DFT results

r2SCAN predicts that ordered Ni<sub>3</sub>Sn<sub>0.5</sub>Si<sub>0.5</sub> (space group P4/mmm) has a PDOS(E<sub>F</sub>) of nickel 3d orbitals per eV per atom of Ni of 0.61, a PDOS(E<sub>F</sub>) of tin 5s orbitals per eV per atom of Sn of 0.003, a PDOS(E<sub>F</sub>) of tin 5p orbitals per eV per atom of Sn of 0.068 and a PDOS(E<sub>F</sub>) of silicon 3p orbitals per eV per atom of Si of 0.058.
GFN1-xTB (tight binding) predicts that ordered Ge<sub>0.375</sub>Si<sub>0.625</sub> (space group R3m) (+1.6% [0001] uniaxial strain) has a lowest ω<sub>opt</sub>(Γ) (< 0 if imaginary) of 52.65 cm-1.
r2SCAN predicts that Zn<sub>2</sub>YSnN (space group P4/mmm) has a product of resistivity and electron mean free path along the c direction of 74.33 10⁻¹⁶ Ω m².
r²SCAN+U predicts that Ca5Mn8O13 (space group R3m) has a second-order elastic constant C<sub>11</sub> of 243 GPa, a second-order elastic constant C<sub>12</sub> of 105 GPa, a second-order elastic constant C<sub>13</sub> of 87.2 GPa, a second-order elastic constant C<sub>33</sub> of 235 GPa, a second-order elastic constant C<sub>44</sub> of 65.2 GPa and a second-order elastic constant C<sub>14</sub> of 13.6 GPa.
r2SCAN gives Ni2In-type calcium fluoride an energy above the ground-state hull of 191 meV atom⁻¹, a cohesive energy of the solid of 5.33 eV per atom and a calculated density of 3.60 g/cm^3. Experiment gives CaF2 (Fm-3m) a cohesive energy of 1548 kJ/mol. Experiment gives CaF2 (cubic, Fm-3m) a density of 3.18 g/cm³ (293 K).
r2SCAN gives CaSmGa3O7 (space group Cmm2) a heat of formation of -2.65 eV per atom.
r²SCAN+rVV10 predicts that CsRb(SeH)<sub>2</sub> (space group Pm) has an energy above the ground-state hull of 34 meV atom⁻¹, a cohesive energy of the solid of 2.78 eV per atom and a calculated density of 3.44 g/cm^3.
r2SCAN predicts that CaPd<sub>2</sub>P<sub>2</sub> (space group I4/mmm) has a heat of formation of -0.93 eV per atom.
PBE0 predicts that a F–S defect pair (F<sub>O</sub>–S<sub>O</sub>) in monoclinic hafnium oxide (remark: F_O–S_O(+7) is lower with its parts further apart; F_O–S_O(+7) may not be converged; the host may rearrange around S_O(+6); S_O(+6) may not be converged; a level of F_O–S_O may be missing) has a pairing energy for F<sub>O</sub><sup>+1</sup> + S<sub>O</sub><sup>+6</sup> -> (F<sub>O</sub>–S<sub>O</sub>)<sup>+7</sup> (positive if bound) of -1.07 eV.
r2SCAN predicts that Co<sub>4</sub>InGe<sub>6</sub> (space group I-42m) has a PDOS(E<sub>F</sub>) of cobalt 3d orbitals per eV per atom of Co of 0.79, a PDOS(E<sub>F</sub>) of indium 5s orbitals per eV per atom of In of 0.10, a PDOS(E<sub>F</sub>) of indium 5p orbitals per eV per atom of In of 0.19, a PDOS(E<sub>F</sub>) of germanium 4s orbitals per eV per atom of Ge of 0.047 and a PDOS(E<sub>F</sub>) of germanium 4p orbitals per eV per atom of Ge of 0.20.
r2SCAN gives Na<sub>3</sub>Ir(NO<sub>2</sub>)<sub>6</sub> (sodium hexanitroiridate(III)) (space group R-3m) a second-order elastic constant C<sub>11</sub> of 60.7 GPa, a second-order elastic constant C<sub>12</sub> of 31.4 GPa, a second-order elastic constant C<sub>13</sub> of 24.1 GPa, a second-order elastic constant C<sub>33</sub> of 61.9 GPa, a second-order elastic constant C<sub>44</sub> of 23.9 GPa and a second-order elastic constant C<sub>14</sub> of 6.2 GPa.
r²SCAN+U predicts that La<sub>3</sub>CoO<sub>6</sub> (space group Cmc2<sub>1</sub>) has an electron effective mass of 23.00 mₑ.